Calculated properties

## C4H3KN2O2S (space group P2/c)
r2SCAN+rVV10 shifted to the HSE06 gap results
refractive index at long wavelengths: 1.85
electronic permittivity: 3.43
refractive index at 589 nm: 1.91
birefringence at long wavelengths: 0.310
birefringence at 589 nm: 0.353
Abbe number: 18

## CuAuSe2S2 (space group P21/m)
r2SCAN shifted to the HSE06 gap results
refractive index at long wavelengths: 3.67
electronic permittivity: 13.4
refractive index at 589 nm: 4.50
birefringence at long wavelengths: 0.851
birefringence at 589 nm: 2.207
onset of direct absorption at 1 per μm: 1.23 eV